{"formula": "monoclinic Sr6Y2Ga4O15", "sg": "C2", "case": "hole carriers", "xc": "r2SCAN with spin–orbit coupling", "remark": "The holes are so heavy that they may hop rather than move in bands, which the calculation assumes", "Seebeck coefficient at 300 K (doping 1e+18 per cm³) [μV/K]": 743, "Seebeck coefficient at 300 K (doping 1e+19 per cm³) [μV/K]": 545, "Seebeck coefficient at 300 K (doping 1e+20 per cm³) [μV/K]": 349, "Seebeck coefficient at 300 K (doping 1e+21 per cm³) [μV/K]": 164}